Calculated properties

r²SCAN gives V2CuS4 (space group F-43m) a Curie temperature of 321 K, a magnetic ordering temperature in the mean-field approximation of 587 K, a Weiss temperature of 587 K, a width of the magnon spectrum of 277 meV, a spin-wave stiffness coefficient of 388 meV Å² and an A_exch of 3.9 pJ/m. r2SCAN+rVV10 gives melt-quenched amorphous Si65N35 (2.564 g/cm3) (remark: a learned potential made the glass) a p of -2.4 GPa. MACE-MPA-0 (machine-learned potential) predicts that Zn2AuNiSr (space group Cmcm) has a frequency of the lowest Γ-point optical mode (negative values denote imaginary frequencies) of 44.54 cm^-1. r2SCAN+rVV10 gives melt-quenched amorphous Ge48Se52 (remark: a learned potential made the glass; this method failed its lab check; its conductivities tend to be low) an Allen-Feldman thermal conductivity at 600 K of 0.206 W/(m·K). r²SCAN predicts that TiAs (space group P63/mmc) has a wavelength of the reflectance dip of 470 nm and a reflectance at the dip of 43 %. r²SCAN predicts that Ag8Au2Ga (space group C2/m) has a volume of 17.2 Å^3/atom. r²SCAN gives Hf2Hg (space group I4/mmm) (remark: without LO-TO splitting) a highest optical phonon frequency at Γ of 160 cm^-1. r2SCAN+rVV10 gives WIn2Ba3O9 (space group P-3m1) a density of 7.50 g/cc, an energy relative to competing phases of 8 meV atom⁻¹ and a cohesive energy (E_coh) of 5.75 eV per atom. r2SCAN+rVV10 gives UCaK2Se4 (space group P2/m) a ΔEf of -1.79 eV per atom. r²SCAN predicts that SnB5O7F3 (space group Cmc21) (remark: without LO-TO splitting) has a highest optical phonon frequency at Γ of 1477 cm^-1. r2SCAN+U predicts that V2TaO6 (space group P1) has a distance between the nearest vanadium and oxygen atoms of 1.72 Å and a distance between the nearest tantalum and oxygen atoms of 1.84 Å. r²SCAN predicts that Zn16NiY2 (space group R3m) has an unscreened Drude plasma frequency ħω_p of 3.55 eV, a smallest principal value of unscreened ħω_p of 3.38 eV, an energy of the lowest plasmon mode of 13.03 eV, a plasmonic quality factor −ε1/ε2 at 633 nm of 0.17, a total solar absorptance of an opaque surface of 35 % and a luminous transmittance T_lum for a 10 nm thin film of 20 %. HSE predicts that EuCo2As2O8 (space group R-3) has a max. abs. magnetic moment per Eu atom (within atomic spheres) of 6.91 μ_B and a max. abs. magnetic moment per Co atom (within atomic spheres) of 2.63 μ_B. HSE gives the Zr–Al complex (Zr_Si–Al_Si) in α-quartz SiO2 (space group P3_221) (remark: the host may rearrange around Al_Si–Zr_Si(+1)) an association energy (Al_Si⁺ + Zr_Si⁰ → (Al_Si–Zr_Si)⁺, energy released on pairing) of 0.15 eV. r²SCAN gives Mn4CaP12 (space group Im-3) an imaginary part of the dielectric constant due to interband transitions at 0.5 eV of 49, an imaginary part of the dielectric constant due to interband transitions at 0.75 eV of 27, an imaginary part of the dielectric constant due to interband transitions at 1 eV of 10, an imaginary part of the dielectric constant due to interband transitions at 1.25 eV of 8.8, an imaginary part of the dielectric constant due to interband transitions at 1.5 eV of 7.9 and an imaginary part of the dielectric constant due to interband transitions at 2 eV of 12. r²SCAN gives CoHf4Ge (space group P4/mcc) a local magnetic moment on Co of 0.11 μ_B. r²SCAN gives the 121Sb Mössbauer spectrum of Zr4BiSb (space group I4mm) an antimony isomer shift referenced to InSb of 2.44 mm/s, a Sb quadrupole interaction eQV_zz of 1.31 mm/s, an EFG Vzz (Sb) of -3.00 ×10²¹ V/m² and an EFG asymmetry parameter η at the Sb site of 0.00. r²SCAN predicts that Ni2PaCaP2 (space group P-3m1) has a magnitude of e²qQ/h at the Ni site of 24.0 MHz, a highest nuclear quadrupole resonance frequency of nickel of 12.0 MHz, an EFG Vzz (P) of -1.20 ×10²¹ V/m² and an EFG asymmetry parameter η at the P site of 0.00. r2SCAN+SOC predicts that TaCuPS5 (space group P-1) has a valence-band spin splitting Δv of 0.00 meV, a spin-splitting parameter α of the valence band of 0.00 eV Å, an energy separation of the spin-split conduction bands of 0.00 meV and a spin-splitting coefficient αCB of 0.00 eV Å. r²SCAN gives GaIn2Cu3Se6 (space group C2) an electron effective mass of 0.05 m_0. evGW0@r2SCAN gives Zn2MgP2 (space group P-3m1) a calculated Eg of 1.38 eV. r²SCAN gives AgRh3Mg4 (space group R-3m) an EFG Vzz (Ag) of 1.62 ×10²¹ V/m² and an EFG asymmetry parameter η at the Ag site of 0.00. r2SCAN+rVV10 gives orthorhombic Ga2Se3 (space group Imm2) a gallium phonon band centre of 176 cm^-1 and a selenium phonon band centre of 151 cm^-1. r²SCAN predicts that Ru2CaBaSi2 (space group P4mm) has a G-modulus of 29.5 GPa, a modulus of elasticity in tension of 69.9 GPa, a lateral contraction ratio ν of 0.18, a density of 5.15 g/cc, a hydrostatic bulk modulus of 18.8 GPa and a universal elastic anisotropy index of 6.5. SG4 gives TiTaAl2 (space group P2/m) a ΔEf of -0.13 eV per atom. HSE gives NbNi2 (space group P6/mmm) a calculated Eg of 0.00 eV. r²SCAN predicts that Be2AgTl3F8 (space group P-3m1) has an electron effective mass of 0.62 m_0. DFT-LDA predicts that Ir2PdSi2 (space group P-3m1) has a ΔEf of -0.58 eV per atom. HSE gives VPuCsI6 (space group P312) a max. abs. magnetic moment per Pu atom (within atomic spheres) of 4.91 μ_B and a max. abs. magnetic moment per V atom (within atomic spheres) of 2.70 μ_B. HSE06+SOC gives half-Heusler BiPtSc an undoped Seebeck coefficient at 300 K in the density-of-states scattering model of -49 uV/K, an undoped Seebeck coefficient at 600 K in the density-of-states scattering model of -27 uV/K and an undoped Seebeck coefficient at 900 K in the density-of-states scattering model of -10 uV/K. r²SCAN gives FeMn3V4 (space group Pmmm) a vanadium 3d density of states at the Fermi energy per eV per vanadium atom of 0.66, a manganese 3d density of states at the Fermi energy per eV per manganese atom of 0.28 and an iron 3d density of states at the Fermi energy per eV per iron atom of 0.23. r2SCAN+rVV10 gives Cr2Se2IBr (space group Pmm2) a distance between the nearest chromium and selenium atoms of 2.52 Å, a distance between the nearest chromium and bromine atoms of 2.53 Å and a distance between the nearest chromium and iodine atoms of 2.70 Å.